Simulation summary

DFT-r2SCAN predicts that tetragonal dysprosium arsenate (DyAsO4) in I41/amd has an electron density of states mass of 0.46 m_e, an effective density of conduction states at 300 K of 7.8e+18 per cm³, a distance to the next conduction band of 1.93 eV, a hole mass of 3.1 m_e, a hole density of states mass of 5.7 m_e and an effective density of valence states at 300 K of 3.4e+20 per cm³.
DFT-r2SCAN gives tetragonal HfTi2Sn in P4/mmm an electrons per atom (filled shells, Hf 5d) of 3.2, a band centre from the Fermi level (filled shells, Hf 5d) of -1.61 eV, an electrons per atom (filled shells, Ti 3d) of 2.9, a band centre from the Fermi level (filled shells, Ti 3d) of -1.25 eV, an electrons per atom (filled shells, Sn 5s) of 1.3 and a band centre from the Fermi level (filled shells, Sn 5s) of -8.30 eV.
r²SCAN+rVV10 gives Sr2CdBr6 in P-3 a mean electron mass of 0.44 electron masses.
r²SCAN+rVV10 shifted to the HSE06 gap gives orthorhombic CsNaPdSb2 in Cmcm a calculated onset above band gap of 0.02 eV, an onset of direct absorption at 10 per μm of 1.26 eV, a direct absorption at 589 nm of 45 per μm and an efficiency of an ideal solar cell 0.5 μm thick by direct absorption of 31.4 %.
r²SCAN and r²SCAN+rVV10 gives monoclinic MgCdSe2 in Cm a static permittivity of 8.0.
optB88-vdW predicts that orthorhombic Y2ZnSi2 in Immm has a volume of 20.4 Å³ per atom.
DFT-HSE06 gives a complex of a tantalum atom occupying a hafnium lattice site and a silicon atom occupying a hafnium lattice site in HZO (HfZrO4) in Pc (an ordered alloy) (remark: some electrons of Si_Hf–Ta_Hf(-2) may be the host's own) a transition level above valence band (-1/-2) of 5.12 eV and a transition level below conduction band (-1/-2) of 0.47 eV.
DFT-HSE06 predicts that tetragonal ZrNb2Mn in P4/mmm has a calculated band gap of 0.00 eV.